According to PBEsol, cristobalite-type AlPO4 (space group I-4, tetragonal) has a conventional cell volume of 189.2 Å³ and a number of atoms in the cell of 12.
According to PBE, Na2TaNbO6 (space group R3, rhombohedral) has a conventional cell volume (hexagonal axes) of 399.3 Å³, a number of atoms in the cell of 30 and a volume per atom of 13.31 Å³.
At the r2SCAN level, WSi2N4 (space group P-6m2) shows a conventional cell volume (14 atoms) of 148.4 Å³ and a volume per atom of 10.60 Å³.
At the r2SCAN+D3(BJ)-ATM level, Ba4Ta2O9 (space group P63/m) shows a conventional cell volume of 527.1 Å³ and a number of atoms in the cell of 30.
According to GAM, Li2TlBiO4 (space group I-42m, tetragonal) (remark: doubtful: it relaxed to a cell whose proportions differ from the given one's by over 8%) has a conventional cell volume of 237.7 Å³ and a number of atoms in the cell of 16.
According to r2SCAN, Sc6Si (space group Pbcm) has a conventional cell volume (28 atoms) of 661.9 Å³.
At the LDA level, SrO (space group P4/nmm, tetragonal) shows a conventional cell volume of 61.90 Å³ and a number of formula units Z of 2.
At the HSE06 level, InAlAs2 (space group Pna21, orthorhombic) shows a conventional cell volume (16 atoms) of 407.5 Å³ and a volume per atom of 25.47 Å³.
According to MACE-MPA-0 (machine-learned potential), CsNaLaRuO6 (space group F-43m, cubic) has a conventional cell volume (Z = 4) of 640.2 Å³.
At the r2SCAN level, LaCu2Ga2 (space group I4/mmm, tetragonal) shows a conventional cell volume (Z = 2) of 184.0 Å³ and a volume per atom of 18.40 Å³.
According to rev-vdW-DF2, HfSnSe3 (space group R-3) has a conventional cell volume (hexagonal axes) of 826.8 Å³ and a number of atoms in the cell of 30.
At the PBEsol level, V2TaSi2 (space group P4/mbm, tetragonal) shows a conventional cell volume of 136.9 Å³, a number of atoms in the cell of 10 and a volume per atom of 13.69 Å³.
According to r2SCAN+D3(BJ), WMoSTeSe2 (space group Cm, monoclinic) has a conventional cell volume of 513.4 Å³ and a number of formula units Z of 4.
At the r2SCAN level, ScCoCuAl (space group F-43m, cubic) shows a conventional cell volume (Z = 4) of 229.6 Å³.
According to PBEsol, In2CS (space group R3m) has a conventional cell volume (hexagonal axes) of 247.2 Å³ and a number of formula units Z of 3.
At the r2SCAN level, Y3RhAl3Sn2 (space group P-62m) shows a conventional cell volume of 196.0 Å³ and a number of formula units Z of 1.
According to PET-MAD-S 1.6 (machine-learned potential), KScZn2F8 (space group Cm) has a conventional cell volume of 319.2 Å³, a number of atoms in the cell of 24 and a volume per atom of 13.30 Å³.
At the PBEsol level, Li4HgN2 (space group R-3m) shows a conventional cell volume (hexagonal axes) of 229.3 Å³, a number of atoms in the cell of 21 and a volume per atom of 10.92 Å³.
According to r2SCAN, LiCu2O2 (space group Cmmm, orthorhombic) has a conventional cell volume (Z = 4) of 193.6 Å³.
At the PBE level, ZrTi2 (space group I4/mmm, tetragonal) shows a conventional cell volume of 116.0 Å³ and a number of formula units Z of 2.
At the PBEsol level, paraelectric LiNbO3 shows a conventional cell volume (hexagonal axes) of 317.6 Å³ and a number of formula units Z of 6.
According to r2SCAN, Sr2Pt3ZnSi4 (space group P-4m2, tetragonal) has a conventional cell volume (10 atoms) of 184.0 Å³.
At the r2SCAN level, Ba2GaO3 (space group Pc, monoclinic) shows a conventional cell volume of 470.4 Å³ and a number of formula units Z of 4.
At the r2SCAN level, SnC2N4 (space group Pn-3m, cubic) shows a conventional cell volume of 388.0 Å³ and a number of atoms in the cell of 14.
According to r2SCAN+rVV10, TiV2Mo (space group Immm) has a conventional cell volume (8 atoms) of 117.2 Å³ and a volume per atom of 14.65 Å³.
At the r2SCAN level, AgAu4Zn2Si (space group R-3m, rhombohedral) shows a conventional cell volume (hexagonal axes) of 405.4 Å³, a number of formula units Z of 3 and a volume per atom of 16.89 Å³.
At the r2SCAN level, ReP2O7 (space group Pnnm, orthorhombic) shows a conventional cell volume of 291.8 Å³ and a number of formula units Z of 2.
According to r2SCAN+rVV10, TlZr4Te5 (space group P-6m2, hexagonal) has a conventional cell volume of 261.0 Å³ and a number of atoms in the cell of 10.
According to r2SCAN, NaCuNpSe3 (space group Cmcm, orthorhombic) has a conventional cell volume of 583.2 Å³ and a number of atoms in the cell of 24.
At the r2SCAN level, Ni5Si3 (space group C2/c, monoclinic) shows a conventional cell volume (Z = 4) of 357.4 Å³.
At the LDA level, NbVS3Te (space group P3m1, trigonal) shows a conventional cell volume (Z = 1) of 113.3 Å³.
According to PET-OMat-S (machine-learned potential), HgAl2PbBr4 (space group C2/m, monoclinic) has a conventional cell volume (16 atoms) of 551.4 Å³.